With r²SCAN + spin-orbit coupling, we obtain for conduction electrons in Rb₂KHoF₆ (Fm3̄m) a maximum S²σ/τ at room temperature of 3.1 ×10¹⁰ W/(m K² s), a maximum S²σ/τ at 600 K of 8.5 ×10¹⁰ W/(m K² s) and a maximum S²σ/τ at 900 K of 15 ×10¹⁰ W/(m K² s).

With DFT-r2SCAN, we obtain for ZnGaAsS(112̄0) (R3m) a surface ionization energy of 5.5 eV.

Calculations on MgFeRh₂ (Fm3̄m) with DFT-r2SCAN yield a Fe 3d PDOS per atom integrated over occupied states of 6.4, a barycentre of the filled part of the Fe 3d band referenced to the Fermi energy of -3.45 eV, a Rh 4d PDOS per atom integrated over occupied states of 8.6 and a barycentre of the filled part of the Rh 4d band referenced to the Fermi energy of -2.22 eV.

Calculations on Eu2O2(CO3) (Cmcm) with DFT-r2SCAN yield an n-type DOS effective mass of 5.0 m₀, a conduction band effective density of states Nc at room temperature of 2.8e+20 per cm³, a separation between the lowest conduction band and the next one of the same spin of 0.00 eV, an energy separation to the opposite-spin conduction band minimum of 3.92 eV, a valence-band hole effective mass of 4.3 m₀ and an effective hole mass for density of states calculations of 2.6 m₀.

Calculations on NaTl₃(SeO₄)₂ (P3̄m1) with r²SCAN shifted to the HSE06 gap yield a photon energy hν at the 1 per micron onset of direct absorption of 4.57 eV, a calculated absorption edge offset above Eg of 0.03 eV, a photon energy hν at the 10 per micron onset of direct absorption of 4.82 eV, a direct optical absorption coefficient α at λ = 589 nm of 0.00 per μm and a maximum theoretical PV efficiency for a 0.5-micrometer-thick absorber (direct absorption only) of 0.0 %.

Calculations on an InAs(110)/InGaAs₂(100) [zincblende (110)] heterostructure with r²SCAN+rVV10 with dielectric-dependent hybrid r²SCAN band edges (remark: not checked against measurements) yield a valence band discontinuity ΔEv (positive if higher in InAs) of -0.03 eV and a conduction band discontinuity ΔEc (positive if higher in InAs) of -0.33 eV.

With r²SCAN shifted to the HSE06 gap, we obtain for K₂Na₂F₅ (C2/m) a principal refractive index at 589 nm (axis inclined 57° to c) of 1.37, an index of refraction along b at a wavelength of 589 nm of 1.38 and a 589 nm refractive index along an indicatrix axis inclined at 29° to a of 2.41.

Calculations on zinc dichloride (I4̄2d) with r²SCAN+rVV10 and r²SCAN (remark: signs depend on the cell's orientation) yield a d14 of 8.1 pC/N and a d36 of 21.1 pC/N.

Calculations on Na2SrSiO4 (I-42m) with DFT-PBEsol yield a static dielectric constant ε0 of 20.

With r²SCAN with HSE06 band edges, we obtain for Mg on Ga's site in α-GaPO4 (P3121) (remark: further charges may be stable) a (0/-) defect level above the top of the valence band of 2.24 eV and a (0/-) defect level below the bottom of the conduction band of 4.44 eV.

With DFT-r2SCAN, we obtain for ZrPd5Pt2 (Pbam) a real relative permittivity (n² − k²) at 633 nm of -10 and an optical dielectric constant (imaginary part, 633 nm) of 28.

With DFT-PBEsol, we obtain for Hf replacing La in NaCaLaF₆ (P3) (1 out of 6) a net magnetic moment of the simulation cell (spin only) of 0.926 μB and a largest atomic spin magnetic moment of 0.147 μB.

With MACE-MPA-0 (machine-learned potential), we obtain for Al₃S₄ (Fd3̄m) an average volume per atom of 18 Å³/atom.

With DFT-r2SCAN, we obtain for Hf2WRu5B2 (P4/mbm) a heat of formation of -0.6 eV atom⁻¹.

With DFT-r2SCAN, we obtain for ordered ScSe₀.₂₅S₀.₇₅ (P6₃/mmc) a bare Drude plasma energy of 2.92 eV, a minimum Drude plasma frequency over polarization directions of 2.16 eV, an energy of the lowest plasmon mode of 2.72 eV, an energy width of the transparent range above the plasmon of 0.00 eV, a −ε′/ε″ (633 nm) of 2.1 and a solar absorptivity of the opaque material of 35 %.

Calculations on Ga₂Se₂S (Cc) with DFT-r2SCAN yield a Frohlich constant for electrons of 0.644, an electron polaron binding energy Ep of 18 meV, an e⁻ polaron eff. mass of 0.24 m₀, a Frohlich coupling strength for holes of 1.40, a stabilisation energy of the hole polaron of 41 meV and a hole polaron effective mass of 1.5 m₀.

With DFT-PBEsol, we obtain for Cr₃Sn (Pm3̄n) an average volume per atom of 13 Å³/atom.

With DFT-PBEsol, we obtain for SrSnZr₂O₆ (R3) (remark: doubtful: two programs disagree under PBEsol) a heat of formation of -2.9 eV atom⁻¹.

With r²SCAN+rVV10, we obtain for NaAgPuCl₅ (C2/c) an Ag–Cl nearest-neighbor distance of 2.56 Å, a Na–Cl nearest-neighbor distance of 2.65 Å and a Pu–Cl nearest-neighbor distance of 2.69 Å.

Calculations on C16H19NO (P-1) with DFT-HSE06 yield a calculated lowest direct bandgap of 3.63 eV and a calculated E_gap with SO coupling of 3.57 eV.

Calculations on InAl3P3Sb (Amm2) (on the lattice of GaAl3P3Sb) with DFT-HSE06 yield a calculated E_gap of 0.3 eV.

Calculations on holes in K2Ba3Cu2Sb2S10 (C2/m) with r²SCAN + spin-orbit coupling (remark: The undoped crystal's own electrons and holes change the coefficient by 10 μV/K or more up to 10¹⁸ per cm³ at 900 K, and the second set's often at heavier doping and lower temperature too. Those values hang on the gap, and on giving electrons and holes the same relaxation time. r2SCAN usually makes a gap too narrow) yield a S at carrier concentration 1e+18 cm⁻³ and T = 900 K of 718 uV/K, a S at carrier concentration 1e+19 cm⁻³ and T = 900 K of 540 uV/K, a S at carrier concentration 1e+20 cm⁻³ and T = 900 K of 342 uV/K and a S at carrier concentration 1e+21 cm⁻³ and T = 900 K of 144 uV/K.

Calculations on Sr2PtGa3 (P63/mmc) with DFT-r2SCAN yield an absolute value of the nuclear quadrupole coupling constant of gallium of 26.3 MHz and a highest Ga NQR frequency of 13.2 MHz.

Calculations on Ti₂N₂S (Cmc2₁) (uniaxial [001] strain of +2%) with SevenNet-l3i5 (machine-learned potential) yield a ΔE vs. the undeformed cell of 1.234 meV/atom and a σ_uniaxial (tensile > 0) of 1.109 GPa.

With r²SCAN+rVV10, we obtain for Pb2Se3 (R-3c) (+0.5% biaxial strain in the (0001) plane) an average volume per atom of 31 Å³/atom.

Calculations on glassy Ge–Se (12 at.% Ge and 88 at.% Se) with r²SCAN+rVV10 (remark: a learned potential made the glass; this method failed its lab check; its conductivities tend to be low) yield a thermal conductivity at 600 K from Allen-Feldman theory of 0.128 W m⁻¹ K⁻¹.

Calculations on Ba₂Cu₃AlGe₄ (P4̄m2) with DFT-r2SCAN yield an absolute value of the nuclear quadrupole coupling constant of aluminum of 3.43 MHz and a highest Al NQR frequency of 1.03 MHz.

Calculations on Ru₃Rh (Pmm2) with DFT-r2SCAN yield a Vzz(Rh) of 0.84 ×10²¹ V/m² and an asymmetry parameter of the electric field gradient at Rh of 0.21.

Calculations on CO2 (Pbcn) with HSE06+D3 yield a lattice parameter along the a axis of 4.866 Å, a lattice parameter b of 6.424 Å, a c of 5.953 Å, a crystallographic density Dx of 1.571 g/cm³ and a mean nearest-neighbor separation of 1.162 Å. When CO2 (solid, Pa-3) is measured, the density is 1.53 g/cm³ (solid).

Calculations on BiInTe (Pnma) with r²SCAN+rVV10 yield a band gap pressure coefficient of -299 meV/GPa, a calculated band gap volume deformation potential of 6.39 eV and a bulk modulus −V(∂P/∂V) of 21.4 GPa.

With DFT-r2SCAN, we obtain for Ag₅Cu₃ (R3m) a DOS within ~0.2 eV of EF of 0.268 states/eV per atom.

Calculations on Fe replacing Pd in PdSiS₃ (C2/m) (1 out of 6) with DFT-r2SCAN yield a net magnetic moment of the simulation cell (spin only) of 4 μB and a largest atomic spin magnetic moment of 3.458 μB.